According to r2SCAN+rVV10, SrY2Te4 (P2/m) has a unit-cell volume of 254.5 Å³ and a number of atoms in the cell of 7.
According to PBE+U, Na2VO3 (Pnma) has a unit cell volume (24 atoms) of 308.4 Å³.
According to MACE-MPA-0+D3(BJ) (machine-learned potential), Mg$_2$ZnS$_3$ (P$\bar{3}$m1) has a unit cell volume (6 atoms) of 99.54 Å³.
According to GGA-PBEsol, Mg$_2$YIn$_5$O$_2$ (I4/mmm) has a volume of the conventional unit cell of 447.5 Å³, a number of atoms in the cell of 20 and a volume per atom of 22.37 Å³.
At the MACE-MPA-0 (machine-learned potential) level, Hf$_5$Ga$_2$Si$_3$ (R$\bar{3}$m) shows a unit cell volume (hexagonal axes, 30 atoms) of 597.7 Å³ and a volume per atom of 19.92 Å³.
According to HSE06+D3(BJ), joséite-B (Bi$_4$Te$_2$S) has a cell volume (hexagonal axes, Z = 3) of 638.2 Å³.
According to PBEsol+D3, wurtzite BeO has a conventional cell volume of 27.63 Å³ and a number of atoms in the cell of 4.
At the r²SCAN level, ZnIn$_2$GeN$_4$ (Pmn2$_1$) shows a conventional cell volume of 213.9 Å³ and a number of atoms in the cell of 16.
According to r2SCAN+D3(BJ), C$_3$HClTe$_3$ (P2$_1$/c) has a unit cell volume of 735.5 Å³ and a number of formula units Z of 4.
At the GGA-PBEsol level, Al$_2$Se$_3$ (R3) shows a unit-cell volume (hexagonal axes, Z = 6) of 729.9 Å³.
According to r²SCAN, RbB3O5 (P212121) has a unit-cell volume (Z = 4) of 450.0 Å³ and a volume per atom of 12.50 Å³.
At the r2SCAN+rVV10 level, AuI (Cmme) shows a unit cell volume (Z = 4) of 257.3 Å³.